Computed values

Q: What does r²SCAN+U give for ordered Na2.5Li0.5FeCO7P in Pm, No. 6?
A: The minimum C–O interatomic distance is 1.28 angstrom, the minimum P–O interatomic distance is 1.53 angstrom, the minimum Li–O interatomic distance is 1.98 angstrom, the minimum Fe–O interatomic distance is 2.02 angstrom and the minimum Na–O interatomic distance is 2.28 angstrom.

Q: What does r²SCAN give for Na6AuF12 in P-1, No. 2?
A: The magnetization is 0.045 T.

Q: What does r²SCAN+rVV10 with HSE06 band edges give for P42/nmc ZrO2(001) on P21 HfZrO4(001) [ferroelectric hafnia (100)]?
A: The valence band discontinuity ΔEv (positive if higher in ZrO2) is -0.301 eV and the conduction band discontinuity ΔEc (positive if higher in ZrO2) is -0.329 eV.

Task: estimate the SCAN+rVV10 result for PbCrF6 in Fm-3m, No. 225.
Answer: V/N 19 Å3/atom

Q: What does DD-r²SCANH give for Na2NdP5O15 in Cc (remark: 4f levels left out)?
A: The smallest vertical gap relative to the band gap Eg, both from DD-r2SCANH is 0.07 eV.

Q: What does r²SCAN give for Al_i migration in SiC (4H, q=+3) (remark: this method missed its lab check)?
A: The energy barrier for diffusion within the (0 0 1) plane is 2.42 eV.

Task: estimate the r²SCAN+rVV10 result for CaAg2SiSe4 in I222, No. 23.
Answer: mh* (∥ c) 0.24 m_0, a-axis hole effective mass 0.26 m_0 and mh* along b 0.95 m_0

Q: What does r²SCAN give for δ-ZnAu2(CN)4?
A: The ⟨q_Bader⟩(Zn) is 1.39 e, the ⟨q_Bader⟩(Au) is 0.35 e, the ⟨q_Bader⟩(C) is 0.94 e and the ⟨q_Bader⟩(N) is -1.46 e.

Q: What does r²SCAN give for Li in dilute solid solution in LiTi16Fe15 in Fm-3m, No. 225?
A: The enthalpy of solution of the dopant is 0.76 eV, the dopant solution enthalpy ΔH_sol at the solid solubility limit is 0.76 eV, the ΔV per solute atom is 2.1 Å^3 and the binding energy of the impurity-vacancy pair is -0.45 eV.

Task: estimate the WC result for half-Heusler TiPtGe in F-43m, No. 216 (-0.75% uniaxial strain parallel to [110]).
Answer: E(ε) − E(0) 0.603 meV/atom and longitudinal stress in uniaxial tension (+) or compression (−) -1.304 GPa

Task: estimate the r²SCAN+U result for PbUNbO6 in P-31c, No. 163.
Answer: conduction-band effective mass parallel to the ab plane 7.0 m_0 and me* along c 19 m_0

Q: What does r²SCAN give for HIrS2 in R3m, No. 160?
A: The formation energy is -0.4 eV per atom.

Q: What does r²SCAN give for Y3ScZn2 in Pmc21, No. 26?
A: The DOS(EF) is 0.32 per eV per atom.

Q: What does r²SCAN + SOC give for ScNbS4 in C2/m (remark: The undoped crystal's own electrons and holes change the coefficient by 10 μV/K or more up to 10²⁰ per cm³ at 300 K, up to 10²⁰ at 600 K and up to 10²⁰ at 900 K, and the second set's often at heavier doping and lower temperature too. Those values, of which some even have their sign reversed, hang on the gap, and on giving electrons and holes the same relaxation time. r2SCAN usually makes a gap too narrow. HSE06 gives these bands a gap of 0.32 eV)?
A: The undoped electrical conductivity over relaxation time at room temperature is 2.4 ×10¹⁸ per Ω m s, the undoped electrical conductivity over relaxation time at 600 K is 7.1 ×10¹⁸ per Ω m s and the undoped electrical conductivity over relaxation time at 900 K is 13 ×10¹⁸ per Ω m s.

Task: estimate the r²SCAN result for Ba3In2Ga2Ge4 in P-3m1.
Answer: abs. cross section per particle volume (small sphere in water, 400–700 nm) 11 μm²/μm³ and abs. cross section per particle volume (small sphere in water, 700–1350 nm) 4.5 μm²/μm³

Task: estimate the r²SCAN result for W3Pt in Pm-3n, No. 223 (at the lattice parameters of Nb3Pt).
Answer: DOS near EF (about ±0.2 eV) 0.985 states/eV per atom, shear modulus (VRH average) 72.08 GPa, modulus of elasticity (Hill average) 193.7 GPa, elastic stiffness coefficient c11 420.7 GPa, elastic stiffness coefficient c12 98.68 GPa and elastic stiffness coefficient c44 39.22 GPa

Task: estimate the r²SCAN result for Fe3Ir in P2/m, No. 10.
Answer: CIE L* 80, CIELAB red-green coordinate a* 1, b* (CIELAB color) 5 and chroma in the CIE L*a*b* colour space 6

Task: estimate the r²SCAN+U+rVV10 result for C16H20MnN2O18 in P-1.
Answer: minimum H–O interatomic distance 0.97 angstrom, minimum H–C interatomic distance 1.08 angstrom, minimum C–O interatomic distance 1.22 angstrom, minimum N–O interatomic distance 1.23 angstrom, NN C–C separation 1.38 angstrom and minimum Mn–O interatomic distance 2.15 angstrom

Q: What does r²SCAN give for Pd12Ag5Au in C2/m, No. 12?
A: The worst-axis resistivity scaling figure of merit ρ0 × λ is 12.6 ×10⁻¹⁶ Ω m².

Q: What does r²SCAN+U give for In2PuO6 in P42/mnm, No. 136?
A: The In 5s PDOS per atom integrated over occupied states is 0.5, the mean energy of the filled indium 5s states measured from the valence band edge is -5.25 eV, the In 5p PDOS per atom integrated over occupied states is 0.6, the mean energy of the filled indium 5p states measured from the valence band edge is -3.41 eV, the Pu 6d PDOS per atom integrated over occupied states is 1.5 and the mean energy of the filled plutonium 6d states measured from the valence band edge is -3.49 eV.

Q: What does r²SCAN+rVV10 give for Co in dilute solid solution in Nb2PdS6 in C2/m, No. 12 (remark: it replaces Pd; with a chemical potential of -0.91 eV for the replaced atom)?
A: The enthalpy of dissolution of the solute from its elemental form is -0.46 eV.

Q: What does r²SCAN give for HoPdGa in Pnma?
A: The resistivity ρ at 300 K is 41 μΩ·cm.

Q: What does r²SCAN give for a (10-11)-oriented surface of PdNi2 in P-3m1, No. 164 (8.8 Å thick film)?
A: The nearest-neighbor distance averaged over all atoms is 2.446 angstrom, the slab thickness d between the centres of the outermost atoms is 8.098 angstrom and the closest atom–atom distance is 2.368 angstrom.

Task: estimate the HSE result for Ca2CuBe2P3 in P63/mmc.
Answer: calculated minimum direct energy gap 1.43 eV, bandgap calculated with spin–orbit coupling (SOC) 0.36 eV and calculated direct band gap with SOC 1.42 eV

Task: estimate the r²SCAN+rVV10 result for Y8CTe3Se3 in R-3m, No. 166.
Answer: worst-axis resistivity scaling figure of merit ρ0 × λ 50.2 ×10⁻¹⁶ Ω m²

Q: What does r²SCAN give for Na2LiB5P2O14 in P21/m, No. 11?
A: The rate of change of the band gap with pressure is 29.8 meV/GPa, the calculated band gap volume deformation potential is -1.65 eV, the calculated dE_g^dir/d ln V is -1.65 eV and the bulk modulus is 55.4 GPa.

Task: estimate the r²SCAN+U result for WO(PO4) in C2/c.
Answer: rate of change of the band gap with pressure 13.7 meV/GPa, calculated band gap volume deformation potential -0.67 eV, log-log slope of magnetic moment versus volume -0.03 and bulk modulus 48.9 GPa

Task: estimate the r²SCAN+rVV10 result for C12H16OSi in P21, No. 4.
Answer: ⟨q_Bader⟩(H) 0.04 e, ⟨q_Bader⟩(Si) 2.92 e, ⟨q_Bader⟩(C) -0.20 e and ⟨q_Bader⟩(O) -1.21 e

Task: estimate the r²SCAN result for Pd3BiP in Imma, No. 74.
Answer: Pd 4d PDOS per atom integrated over occupied states 9.2, centroid of the occupied Pd 4d PDOS (EF = 0) -3.36 eV, Bi 6s PDOS per atom integrated over occupied states 1.9, centroid of the occupied Bi 6s PDOS (EF = 0) -11.01 eV, Bi 6p PDOS per atom integrated over occupied states 3.0 and centroid of the occupied Bi 6p PDOS (EF = 0) -3.50 eV

Q: What does r²SCAN+rVV10 with HSE06 band edges give for the point defect Va_H in C8H8Cu2N8 in P21/c, No. 14 (defect on 4e at 0.07, 0.01, 0.85, at the chemical potentials of the phases the host would decompose to) (remark: further charges may be stable)?
A: The formation energy with the Fermi level at midgap is 1.55 eV.

Task: estimate the r²SCAN result for InAsO3 in R3m, No. 160 (for T = 300 K).
Answer: lattice heat conductivity 6.9 W/mK, lattice thermal conductivity without isotope scattering 6.9 W/mK, phonon thermal conductivity κph in grains of size 100 nm 4.0 W/mK, lattice thermal diffusivity 3.3 mm²/s, isochoric heat capacity Cv 2.07 MJ/(m³ K) and heat-capacity-weighted anharmonic phonon linewidth as a percentage of frequency 3.4

Q: What does r²SCAN give for the (110) surface of Ag3Sn2Ge3P6 in I-43m (ending in half a plane of Ag over Ag2Sn2P2, from the bulk band edges)?
A: The E_vac − E_CBM is 4.0 eV.